Computed values

[r2SCAN shifted to the HSE06 gap] SrCa2WO6 (space group R-3): long-wavelength index of refraction = 1.98, ε∞ = 3.91, RI at 589 nm = 2.03, long-wavelength birefringence = 0.019, optical birefringence at 589 nm = 0.024, Abbe value = 27
[r2SCAN+rVV10 shifted to the HSE06 gap] Na₂AgScCl₆ (space group R3): long-wavelength index of refraction = 1.77, ε∞ = 3.14, RI at 589 nm = 1.81, long-wavelength birefringence = 0.001, optical birefringence at 589 nm = 0.002, Abbe value = 30
[r2SCAN+rVV10 shifted to the HSE06 gap] C9H12N2O3S (space group P-1): long-wavelength index of refraction = 1.75, ε∞ = 3.06, RI at 589 nm = 1.80, long-wavelength birefringence = 0.402, optical birefringence at 589 nm = 0.477, Abbe value = 18
[r2SCAN shifted to the HSE06 gap + SOC] SrPb₃Se₄ (space group I4/mmm): long-wavelength index of refraction = 4.00, ε∞ = 16.0, RI at 589 nm = 4.58, long-wavelength birefringence = 0.322, optical birefringence at 589 nm = 0.393, direct absorption edge (α = 1 μm⁻¹) = 0.48 eV
[r2SCAN+rVV10 shifted to the HSE06 gap] ordered Sr₀.₅Ca₀.₅Se₀.₅S₀.₅ (space group R3m): long-wavelength index of refraction = 2.16, ε∞ = 4.67, RI at 589 nm = 2.25, long-wavelength birefringence = 0.003, optical birefringence at 589 nm = 0.004, Abbe value = 17
[r2SCAN+rVV10 shifted to the HSE06 gap] CsTl₄Br₅ (space group Immm): long-wavelength index of refraction = 2.06, ε∞ = 4.26, RI at 589 nm = 2.16, long-wavelength birefringence = 0.015, optical birefringence at 589 nm = 0.013, Abbe value = 14
[r2SCAN shifted to the HSE06 gap] BaNdNpO₆ (space group P3̄1c): long-wavelength index of refraction = 1.97, ε∞ = 3.87, RI at 589 nm = 2.03, long-wavelength birefringence = 0.139, optical birefringence at 589 nm = 0.153, Abbe value = 21
[r2SCAN+rVV10 shifted to the HSE06 gap] C₃H₁₄Cl₅N (space group Cc): long-wavelength index of refraction = 1.59, ε∞ = 2.52, RI at 589 nm = 1.60, long-wavelength birefringence = 0.013, optical birefringence at 589 nm = 0.014, Abbe value = 55